Calculated properties

HgGaBSe4 in Pc
functional: r²SCAN+rVV10
lowest optical phonon frequency at Γ: 37 cm⁻¹
highest zone-centre phonon wavenumber with the longitudinal-optical (LO) correction: 604 cm⁻¹

CaCl₂O₄ in Ccce
functional: r²SCAN+rVV10
lowest optical phonon frequency at Γ: 125 cm⁻¹
highest zone-centre phonon wavenumber with the longitudinal-optical (LO) correction: 891 cm⁻¹

Be₃Pd in Pm3̄n
functional: r2SCAN
lowest optical phonon frequency at Γ: -115 cm⁻¹
frequency of the highest optical mode at q = 0 neglecting LO–TO splitting: 689 cm⁻¹

Cs₂HfS₃ in Cmcm
functional: r²SCAN+rVV10
lowest optical phonon frequency at Γ: 38 cm⁻¹
highest zone-centre phonon wavenumber with the longitudinal-optical (LO) correction: 409 cm⁻¹

Te4O9 in R-3
functional: r²SCAN+rVV10
lowest optical phonon frequency at Γ: 68 cm⁻¹
highest zone-centre phonon wavenumber with the longitudinal-optical (LO) correction: 810 cm⁻¹
smallest eigenvalue of the total (electronic + ionic) static dielectric tensor: 6.64

CdCsSe₃Y in Cmcm
functional: r²SCAN+rVV10
lowest optical phonon frequency at Γ: 40 cm⁻¹
highest zone-centre phonon wavenumber with the longitudinal-optical (LO) correction: 226 cm⁻¹

LiScSe2 in P3m1
functional: r²SCAN+rVV10
lowest optical phonon frequency at Γ: 111 cm⁻¹
highest zone-centre phonon wavenumber with the longitudinal-optical (LO) correction: 444 cm⁻¹

LiMgAs in F-43m
functional: r²SCAN+rVV10
lowest optical phonon frequency at Γ: 253 cm⁻¹
highest phonon frequency: 351 cm⁻¹

AlF₆Na₃ in Fm3̄m
functional: r²SCAN+rVV10
lowest optical phonon frequency at Γ: -136 cm⁻¹
highest zone-centre phonon wavenumber with the longitudinal-optical (LO) correction: 724 cm⁻¹

Br₃Cl₂O₄Y in C2/m
functional: r²SCAN+rVV10
lowest optical phonon frequency at Γ: -49 cm⁻¹
highest zone-centre phonon wavenumber with the longitudinal-optical (LO) correction: 900 cm⁻¹

H₂Ir₃Pd₃Pt₄ in P4̄m2
functional: PBEsol
lowest optical phonon frequency at Γ: 35 cm⁻¹
frequency of the highest optical mode at q = 0 neglecting LO–TO splitting: 1238 cm⁻¹

defect chalcopyrite Al₂CdTe₄ in I4̄
functional: r²SCAN+rVV10
lowest optical phonon frequency at Γ: 53 cm⁻¹
highest zone-centre phonon wavenumber with the longitudinal-optical (LO) correction: 338 cm⁻¹

HNiSiZr in P6̄m2
functional: PBEsol
lowest optical phonon frequency at Γ: 84 cm⁻¹
frequency of the highest optical mode at q = 0 neglecting LO–TO splitting: 862 cm⁻¹

I₄InNa in Pmn2₁
functional: r²SCAN+rVV10
lowest optical phonon frequency at Γ: 16 cm⁻¹
highest zone-centre phonon wavenumber with the longitudinal-optical (LO) correction: 203 cm⁻¹

HfO₃₅Ta₁₅ in Amm2
functional: r2SCAN
lowest optical phonon frequency at Γ: -203 cm⁻¹
frequency of the highest optical mode at q = 0 neglecting LO–TO splitting: 872 cm⁻¹

AgI in F4̄3m
functional: r²SCAN+rVV10
lowest optical phonon frequency at Γ: 104 cm⁻¹
highest zone-centre phonon wavenumber with the longitudinal-optical (LO) correction: 120 cm⁻¹
mean infrared-active phonon frequency: 104 cm⁻¹